Cr3SCl7 [P3m1]; r2SCAN+U+rVV10; electron band mass 1.80 m_0